Calculated properties

InAl2Se3 (C2/m, No. 12), lattice fixed to that of InAl2Te3
functional: HSE06+D3(BJ)
wavenumber of the lowest-lying optical phonon at the Brillouin zone centre (negative if imaginary): 47.42 cm^-1

filled skutterudite LaRu4As12, (100) surface, terminated by 4 As over 4 Ru
functional: r2SCAN
workfunction: 4.83 eV

Sc3RhAl3Ge2 (P-62m, No. 189)
functional: r2SCAN
absolute value of the nuclear quadrupole coupling constant of germanium: 27.1 MHz
highest zero-field quadrupole resonance frequency of the Ge nuclei: 4.52 MHz

tungsten(IV) selenide (P-6m2, No. 187)
functional: HSE06
calculated electronic band gap: 1.60 eV
measured: WSe2 (phase not stated): band gap 1.2 eV (multilayer, approximate)

Li4GeIrO6 (C2, No. 5)
functional: r2SCAN
density-of-states mass of conduction electrons: 19 m_0
conduction band effective density of states Nc at 300 K: 2.1e+21 cm⁻³
energy offset of the next same-spin conduction band: 2.83 eV
mh*: 3.5 m_0
density of states effective mass of holes: 3.4 m_0
valence band effective density of states Nv at 300 K: 1.6e+20 cm⁻³

Mo3WO12 (Cm, No. 8)
functional: HSE06
ΔEf: -1.93 eV per atom

La2ZnIrO6 (P21/c, No. 14)
functional: r2SCAN
average volume per atom: 12.6 Å3/atom

Ca3Pd4Bi2 (C2/m, No. 12)
functional: EV93
calculated electronic band gap: 0.00 eV

Nb2Ge (Fddd)
functional: r2SCAN
ΔEf: -0.41 eV per atom

IGZO (R3m, No. 160), F replacing O, position 3a, x/a = 0, y/b = 0, z/c = 0.36
functional: r²SCAN with HSE06 band edges
remark: further charges may be stable
transition level ε(0/+1) measured down from the CBM: 0.03 eV

KCuInGaTe4 (I-4, No. 82)
functional: HISS+SOC
remark: doubtful: it relaxed to a cell whose proportions differ from the given one's by over 8%
electron effective mass m*: 0.13 m_0

B2 osmium monosilicide, (100) surface
functional: r2SCAN
workfunction: 4.61 eV